DFT results

Ru4Pt3 (Imm2) by GGA-PBEsol -> unit-cell volume 196.3 Å³, number of atoms in the cell 14
rhombohedral ordered Sn$_{0.8}$Ge$_{0.2}$Se$_{0.2}$Te$_{0.8}$ (R3m, No. 160) by MACE-MPA-0 (machine-learned potential) -> cell volume (hexagonal axes, 30 atoms) 940.1 Å³, volume per atom 31.34 Å³
monoclinic NbSi$_{4}$Ti$_{3}$ (Pm, No. 6) by PET-OMAD-S (machine-learned potential) -> volume of the unit cell 117.2 Å³, number of formula units Z 1
TaVN2 (Pmm2) by r²SCAN -> conventional cell volume (4 atoms) 39.06 Å³
In5AlAs3PSb2 (Pm) by PET-OMAD-S (machine-learned potential) -> volume of the unit cell 346.3 Å³, number of formula units Z 1, volume per atom 28.86 Å³
trigonal O$_{9}$Pu$_{2}$Rb$_{3}$Tl (P$\bar{3}$m1, No. 164) by r²SCAN -> cell volume V 258.6 Å³, number of atoms in the cell 15
AlGeO2 (R-3m) by r²SCAN -> unit cell volume (hexagonal axes) 130.1 Å³, number of formula units Z 3, volume per atom 10.84 Å³
Ga3S4 (Pnnm) by r²SCAN -> unit-cell volume (28 atoms) 625.2 Å³, volume per atom 22.33 Å³
orthorhombic BiCsLi$_{2}$ (Pmmn, No. 59) by SevenNet-0 (machine-learned potential) -> unit cell volume (8 atoms) 267.8 Å³, volume per atom 33.48 Å³
Zr4GeC2S (P-6m2) by rev-vdW-DF2 -> conventional cell volume 127.6 Å³, number of formula units Z 1
VRh2Pt (P4/mmm) by LAK -> unit cell volume (4 atoms) 57.46 Å³, volume per atom 14.37 Å³
MoSn (P213) by PET-MAD-S 1.6 (machine-learned potential) -> unit cell volume (8 atoms) 149.0 Å³, volume per atom 18.63 Å³
trigonal SbSe$_{2}$ (P$\bar{3}$m1, No. 164) by r2SCAN+D3(BJ) -> cell volume V 79.01 Å³, number of formula units Z 1
tetragonal Be$_{3}$Pt$_{2}$ (I4/mmm, No. 139) by r2SCAN+rVV10 -> cell volume (Z = 2) 106.9 Å³, volume per atom 10.69 Å³
rhombohedral MnNi$_{2}$O$_{6}$Ti (R3, No. 146) by PET-OMat-S (machine-learned potential) -> volume of the unit cell (hexagonal axes, Z = 3) 303.6 Å³
TlBiTe2 (R-3m) by optB88-vdW -> conventional cell volume (hexagonal axes, Z = 3) 442.9 Å³
rhombohedral GeY$_{2}$ (R$\bar{3}$m, No. 166) by rev-vdW-DF2 -> unit cell volume (hexagonal axes, Z = 3) 268.6 Å³
monoclinic ordered In$_{0.25}$Ga$_{0.5}$Al$_{0.25}$As (Pm, No. 6) by PBE+D3 -> conventional cell volume 196.7 Å³, number of atoms in the cell 8, volume per atom 24.59 Å³
CoAl5 (P-3m1) by GGA-PBEsol -> cell volume V 88.23 Å³, number of formula units Z 1
hexagonal ordered KCd$_{0.5}$Zn$_{0.5}$Sb (P$\bar{6}$m2, No. 187) by rVV10 -> cell volume (6 atoms) 202.6 Å³
BaSrAgAs (F-43m) by r²SCAN -> volume of the conventional unit cell (Z = 4) 485.2 Å³
guanajuatite (bismuth selenide) by PBE+D3(BJ) -> unit cell volume (20 atoms) 549.1 Å³, volume per atom 27.46 Å³
orthorhombic AsPZr$_{3}$ (Cmcm, No. 63) by HISS -> unit cell volume (20 atoms) 397.4 Å³, volume per atom 19.87 Å³
tetragonal Li$_{3}$Na$_{3}$Sb$_{2}$ (P$\bar{4}$m2, No. 115) by r2SCAN+rVV10 -> unit-cell volume 169.0 Å³, number of formula units Z 1, volume per atom 21.12 Å³
AuBe (Pm-3m) by GGA-PBE -> unit cell volume (2 atoms) 26.18 Å³
Sc4GaN5 (R-3m) by r2SCAN+D3(BJ) -> unit cell volume (hexagonal axes) 325.3 Å³, number of formula units Z 3
WHfS4 (P3m1) by rev-vdW-DF2 -> unit-cell volume (Z = 1) 120.2 Å³, volume per atom 20.03 Å³
tetragonal B$_{2}$CCu$_{2}$La (I4/mmm, No. 139) by WC -> unit cell volume (12 atoms) 146.2 Å³
tetragonal AuIrZr$_{4}$ (P4/mmm, No. 123) by r²SCAN -> unit cell volume (Z = 1) 121.7 Å³
monoclinic BiCrO$_{4}$ (C2/c, No. 15) by r²SCAN -> unit cell volume 302.5 Å³, number of formula units Z 4
monoclinic Pb$_{4}$SSe$_{4}$Sn (C2/m, No. 12) by GGA-PBEsol -> cell volume 547.9 Å³, number of atoms in the cell 20, volume per atom 27.39 Å³
tetragonal AgPdSr$_{2}$ (P4/mmm, No. 123) by HSE -> unit cell volume (Z = 1) 114.4 Å³, volume per atom 28.59 Å³